Computed values

Q: What does r2SCAN give for tetragonal Zr2FePtBi2 intermetallic (space group I-42d) (for T = 600 K)?
A: The κ_L ∥ a (within one 100 nm grain) is 2.5 W/m-K, the lattice thermal conductivity along the b axis within a single 100 nm grain is 2.5 W/m-K and the c-axis κ_ph within one 100 nm crystallite is 2.3 W/m-K.

Q: What does r2SCAN give for Hf6MnFe5 (space group Immm)?
A: The computed band gap with SOC is 0.00 eV.

Task: estimate the HSE06 result for orthorhombic IrPb intermetallic (space group Cmcm).
Answer: Θ_D (elastic) 218.5 K

Task: estimate the r2SCAN result for the (010) surface of Ca2BiScO6 (space group P21/c).
Answer: surface energy σ 1.34 J/m^2